Simulation summary

HSE06 run on zinc-blende GeSi, C-Sb pair (C_Si–Sb_Si), ordered alloy structure (remark: C_Si–Sb_Si(+1) can rearrange into a lower defect) finished: total magnetic moment in charge state +1 = 0 μB
HSE06 run on zinc-blende indium phosphide, Sn-vacancy pair (Sn_In–v_In) (remark: Sn_In–v_In can rearrange into a lower defect) finished: total magnetic moment in charge state -1 = 1 μB, total magnetic moment in charge state -2 = 0 μB
HSE06 run on α-quartz silica (P3₂21, no. 154), S-K pair (S_O–Kᵢ) (remark: the host may rearrange around S_O–K_i(-1)) finished: total magnetic moment in charge state -1 = 0 μB
HSE06 run on monoclinic hafnium oxide (P2₁/c, no. 14), N-Si pair (N_O–Si_Hf) finished: total magnetic moment in charge state +3 = 0 μB, total magnetic moment in charge state +2 = 1 μB, total magnetic moment in charge state -1 = 0 μB
HSE06 run on beta-Ga2O3 (C2/m), C on O's site next to a vacancy of O finished: total magnetic moment in charge state +2 = 0 μB, total magnetic moment in charge state 0 = 0 μB, total magnetic moment in charge state -2 = 0 μB
HSE06 run on bixbyite indium oxide, Mg-Mo pair (Mg_In–Mo_In) finished: total magnetic moment in charge state +2 = 0 μB, total magnetic moment in charge state +1 = 1 μB
HSE06 run on HZO (Pc, no. 7), Mg replacing Hf (Mg_Hf), ordered alloy structure (remark: the host may rearrange around Mg_Hf(0)) finished: total magnetic moment in charge state 0 = 0 μB
HSE06 run on monoclinic zirconia (P2₁/c, no. 14), Si-Ti pair (Si_Zr–Ti_Zr) finished: total magnetic moment in charge state +1 = 1 μB, total magnetic moment in charge state 0 = 0 μB, total magnetic moment in charge state -1 = 1 μB
HSE06 run on 4H-silicon carbide (P6₃mc, no. 186), Ge-S pair (Ge_Si–S_C) finished: total magnetic moment in charge state +2 = 0 μB, total magnetic moment in charge state +1 = 1 μB, total magnetic moment in charge state 0 = 0 μB
HSE06 run on 2H-tungsten disulfide (P6₃/mmc, no. 194), Re-H pair (Re_W–Hᵢ) finished: total magnetic moment in charge state +2 = 0 μB, total magnetic moment in charge state 0 = 0 μB
HSE06 run on CuAu-I ordered As₂GaIn (P4̄m2, no. 115), Si-H pair (Si_In–Hᵢ), ordered alloy structure finished: total magnetic moment in charge state +2 = 0 μB, total magnetic moment in charge state 0 = 0 μB
HSE06 run on 2H-MoS2 (P63/mmc), Mo vacancy finished: total magnetic moment in charge state -1 = 1 μB
HSE06 run on c-silicon, P-S pair (P_Si–S_Si) finished: total magnetic moment in charge state +1 = 0 μB, total magnetic moment in charge state 0 = 1 μB
HSE06 run on wurtzite AlN (P63mc), interstitial H next to interstitial N finished: total magnetic moment in charge state +2 = 0 μB, total magnetic moment in charge state +1 = 1 μB, total magnetic moment in charge state 0 = 0 μB, total magnetic moment in charge state -2 = 0 μB
HSE06 run on hexagonal gallium nitride, Zn-Ga pair (Zn_Ga–Gaᵢ) (remark: Zn_Ga–Ga_i(+2) has rearranged away from the named sites) finished: total magnetic moment in charge state +2 = 0 μB
HSE06 run on zinc-blende cadmium telluride (F4̄3m, no. 216), Cl replacing Te (Cl_Te) finished: total magnetic moment in charge state +1 = 0 μB
HSE06 run on zincite (zinc oxide), Sn-H pair (Sn_Zn–Hᵢ) (remark: Sn_Zn–H_i(+3) is lower with its parts further apart) finished: total magnetic moment in charge state +3 = 0 μB
HSE06 run on diamond-cubic germanium, P-Sn pair (P_Ge–Sn_Ge) finished: total magnetic moment in charge state +1 = 0 μB
HSE06 run on h-boron nitride (P6₃/mmc, no. 194), N-vacancy pair (N_B–v_B) (remark: N_B–v_B(+3) can rearrange into a lower defect; a lower state of N_B–v_B(+3) may be missing; N_B–v_B(+3) may not be converged) finished: total magnetic moment in charge state +3 = 0 μB
HSE06 run on IGZO (P2/m, no. 10), Sn-Sn pair (Sn_Ga–Sn_Ga), ordered alloy structure finished: total magnetic moment in charge state +2 = 0 μB
HSE06 run on rutile germanium dioxide (P4₂/mnm, no. 136), F-vacancy pair (F_O–v_Ge) (remark: F_O–v_Ge(+2) can rearrange into a lower defect; the host may rearrange around F_O–v_Ge(+2); a lower state of F_O–v_Ge(+2) may be missing; F_O–v_Ge can rearrange into a lower defect) finished: total magnetic moment in charge state +2 = 1 μB